Calculated properties

When electrons in the conduction band of Mg₂Bi₃Sb₃O₁₄ (No. 166) is calculated with HSE06 + spin-orbit coupling, the thermopower at 600 K for a doping level of 1e+18 cm⁻³ is -600 μV/K, the thermopower at 600 K for a doping level of 1e+19 cm⁻³ is -404 μV/K, the thermopower at 600 K for a doping level of 1e+20 cm⁻³ is -222 μV/K and the thermopower at 600 K for a doping level of 1e+21 cm⁻³ is -101 μV/K.

When Th₂KSe₆ (No. 71) is calculated with r²SCAN+rVV10, the Vzz at the K nucleus is 0.65 ×10²¹ V/m², the η of the EFG at K is 0.38, the absolute value of eQV_zz/h at the potassium nucleus is 0.941 MHz, the highest nuclear quadrupole resonance frequency of potassium is 0.482 MHz, the Vzz at the Th nucleus is 11.8 ×10²¹ V/m² and the η of the EFG at Th is 0.20.

When MnLiF₄ (No. 14) (T/K = 300) is calculated with r²SCAN+U, the ω at 50% κph accumulation (100 nm grains) is 88 cm⁻¹ and the ω at 90% κph accumulation (100 nm grains) is 295 cm⁻¹.

When YSc4Ru5 (P4/mmm) is calculated with DFT (r2SCAN), the enthalpy of formation is -0.50 eV atom⁻¹.

When YSc3Al4 (Pmma) is calculated with DFT (r2SCAN) (remark: metallic, and in good metals electrons carry most of the heat), the K/G is 1.56, the longitudinal speed of sound is 6.46 km s⁻¹, the transverse sound velocity is 3.80 km s⁻¹, the average elastic wave velocity vm is 4.21 km s⁻¹, the θD is 459 K and the minimum lattice thermal conductivity is 1.1 W/m-K.

We ran DFT (r2SCAN) on the (112̄0) Ga₂InN₂As surface (No. 156) (3.6 Å slab) and found that its VBM depth below vacuum is 5.63 eV.

When Zn₂MgCs₂S₄ (No. 12) is calculated with r²SCAN+rVV10, the average net Bader charge per Cs atom is 0.79 e, the average net Bader charge per Mg atom is 1.70 e, the average net Bader charge per Zn atom is 0.90 e and the average net Bader charge per S atom is -1.27 e.

We ran DFT (r2SCAN) on CuLaSrS₃ (No. 63) (uniaxially strained by -1.6% along [010]) and found that its longest La bond length in the first coordination shell is 2.889 angstrom and its average strain perpendicular to the loading direction is 0.436 %.

We ran DFT (r2SCAN) on Ga₂CoSc (No. 62) and found that its enthalpy of formation is -0.48 eV atom⁻¹.

We ran DFT (PBEsol) on GeSi7C2 (R3m) and found that its density of states within about 0.2 eV of the Fermi energy is 0.110 states/eV per atom.

When Au₆La (No. 15) is calculated with SevenNet-0 (machine-learned potential), the G_Hill is 11.52 GPa, the VRH Young's modulus is 33.35 GPa, the Poisson's ratio from the Hill-averaged bulk and shear moduli is 0.447, the longitudinal sound speed in the polycrystalline material is 2.825 km s⁻¹, the polycrystalline shear wave velocity is 0.872 km s⁻¹ and the elastic Debye temperature θD is 107.7 K.

When Rb₂AsOF₅ (No. 107) is calculated with vdW-DF2 (remark: doubtful), the hole effective mass (harmonic mean over directions) is 3.818 m_e.